At the DFT-r2SCAN level, NiRu in P4/mmm, tetragonal shows a density of states within about 0.2 eV of the Fermi energy of 1.176 states/eV per atom and a mean Fermi velocity ⟨v_F⟩ of 4.295 10⁵ m/s. According to r2SCAN+rVV10, KF·2H2O in Pmc21, orthorhombic has a cell volume per atom of 11.2 Å3/atom.